V3NiS6 [P-1] by r2SCAN meta-GGA => main component V_zz of the EFG tensor at Ni 1.50 ×10²¹ V/m², η_Q(Ni) 0.36, magnitude of the Ni quadrupole coupling constant 5.89 MHz, position of the highest-frequency peak in the nickel NQR spectrum 3.01 MHz
KSi2P3 [C2/c] by r2SCAN meta-GGA => ratio of bulk modulus to shear modulus 1.75, longitudinal speed of sound 5.94 km/s, transverse wave speed c_T 3.38 km/s, mean sound speed 3.76 km/s, θ_D 396 K, minimal lattice thermal conductivity (k_min) 0.88 W/(m K)
ZnAg2SiTe4 [I-42m], temperature: 300, mass of: Ag, mass: 63.5 by Boltzmann equation in r2SCAN+rVV10, with Ag's mass set to 63.5 => relative coherence contribution to the lattice thermal conductivity at room temperature (BTE, r2SCAN, one element's mass changed) 7.79 %, relative weight of four-phonon processes in the scattering of heat-conducting phonons at room temperature after changing the mass of one atomic species (r2SCAN Boltzmann transport) 23.4 %, phonon MFP at 50% κ_L accumulation at room temperature from the r2SCAN BTE with the atomic mass of one element modified 14.7 nm, lattice thermal conductivity along the a axis at room temperature from the Boltzmann transport equation in r2SCAN with the atomic mass of one element changed 1.58 W/(m K), r2SCAN lattice thermal conductivity κ_lat in the b direction at room temperature from the Boltzmann transport equation with one element's mass altered 1.58 W/(m K), r²SCAN Boltzmann transport lattice thermal conductivity κ_lat along c at room temperature with an artificial mass for one element 1.08 W/(m K)
SnAg4P10 [R3m], T = 300 K by r2SCAN meta-GGA => wavenumber below which vibrational modes carry 50% of the heat current 35 cm⁻¹, wavenumber below which vibrational modes carry 90% of the heat current 133 cm⁻¹
scandium tantalate (ScTaO4) [Pnc2], (010) slab, O-terminated, with O and ScTa beneath by r2SCAN meta-GGA => position of filled surface states above the valence band edge 0.28 eV, empty surface state depth below E_C 0.14 eV, direction-averaged surface stress (tensile positive) -3.0 N/m
Ba2AgBiO6 [Fm-3m] by HSE06 hybrid DFT => calculated E_g 0.00 eV
PdRhMg4 [P4/mmm] by r2SCAN meta-GGA => colour parameter L* 77, CIE 1976 a* coordinate 13, b* (CIELAB color) 3, chroma (C*_ab) 14
ZnSiO3(010) (C2/c) covered by ZrGe2(021) (Cmcm) by r2SCAN+rVV10 with HSE06 band edges (remark: this method failed a lab check: a barrier's change between two metals on one substrate) => n-SBH 1.47 eV, p-SBH 4.08 eV
C6H5AgN2S [P2_12_12_1] by r2SCAN+rVV10 => energy above hull (E_hull) 253 meV atom⁻¹, cohesion energy 4.85 eV/atom, calculated density 2.22 g/cc
AgAuBr2Cl2 [P-1], -1.5% biaxial strain in the (001) plane by DFT-LDA => calculated minimum direct band gap 0.287 eV
Nb5Se8 [P6_3/mmc] by r2SCAN meta-GGA => per-atom electron population of the occupied Nb(4d) states 4.2, barycentre of the filled part of the Nb 4d band referenced to the Fermi energy -2.68 eV, per-atom electron population of the occupied Se(4p) states 4.3, barycentre of the filled part of the Se 4p band referenced to the Fermi energy -3.62 eV
OsFeSr4O8 [Cmmm] by HSE06 hybrid DFT => calculated E_g 2.24 eV
Tl6Br3ClF2 [C2/m] by r2SCAN+rVV10 => average atomic basin volume of thallium from Bader analysis 30.0 Å³, average atomic basin volume of bromine from Bader analysis 36.6 Å³, average atomic basin volume of chlorine from Bader analysis 29.7 Å³, average atomic basin volume of fluorine from Bader analysis 15.7 Å³
Sc5Ir4Pt [P4/mmm] by r2SCAN meta-GGA => N_3d(E_F) of Sc in states/(eV·Sc atom) 0.19, N_5d(E_F) of Ir in states/(eV·Ir atom) 0.20, N_5d(E_F) of Pt in states/(eV·Pt atom) 0.26
AuCsS [Cmcm] by HSE06 hybrid DFT => calculated direct gap E_g^dir 2.97 eV, calculated band gap including spin-orbit coupling 2.58 eV, calculated smallest same-k valence-to-conduction gap with SOC 2.82 eV
PtTi3N [I4/mcm] by r2SCAN meta-GGA => (ρλ)_max (worst transport axis) 34.3 ×10⁻¹⁶ Ω m²
Ga2InIr2 [P4/mbm] by r2SCAN meta-GGA => shear modulus 53.3 GPa, modulus of elasticity 146 GPa, transverse contraction ratio 0.37, calculated density 13.3 g/cc, hydrostatic bulk modulus 180 GPa, A^U 0.42
Al2GaZn5 [Immm] by r2SCAN meta-GGA => per-atom electron population of the occupied Zn(3d) states 10, barycentre of the filled part of the Zn 3d band referenced to the Fermi energy -7.89 eV, per-atom electron population of the occupied Ga(4s) states 1.3, barycentre of the filled part of the Ga 4s band referenced to the Fermi energy -5.55 eV, per-atom electron population of the occupied Ga(4p) states 2.3, barycentre of the filled part of the Ga 4p band referenced to the Fermi energy -4.41 eV
BaSn4P6O24 [R-3] by r2SCAN meta-GGA => average atomic basin volume of barium from Bader analysis 23.7 Å³, average atomic basin volume of tin from Bader analysis 9.5 Å³, average atomic basin volume of phosphorus from Bader analysis 2.7 Å³, average atomic basin volume of oxygen from Bader analysis 15.8 Å³
Y6GeSe5 [C2/m] by r2SCAN meta-GGA (remark: metallic, and in good metals electrons carry most of the heat) => ratio of bulk modulus to shear modulus 1.71, longitudinal speed of sound 4.95 km/s, transverse wave speed c_T 2.84 km/s, mean sound speed 3.15 km/s, θ_D 324 K, minimal lattice thermal conductivity (k_min) 0.71 W/(m K)
Al5Cu2NiPt2 [Cm] by MACE-MPA-0 (machine-learned potential) => compression modulus 135 GPa
BeLiP [P6_3/mmc] by r2SCAN meta-GGA => calculated density 1.84 g/cc, energy above the convex hull of competing phases 31 meV atom⁻¹, cohesion energy 3.56 eV/atom; vs observed: BeLiP (anti-PbFCl type, P4/nmm): density 1.98 g/cm³
NaLi3Be2F8 [Pmma] by HSE06 hybrid DFT => calculated direct gap E_g^dir 10.06 eV
WTeO6 [R-3] by r2SCAN meta-GGA => energy above hull (E_hull) 22 meV atom⁻¹, cohesion energy 5.01 eV/atom, calculated density 6.95 g/cc, E_form (SOC) -1.584 eV/atom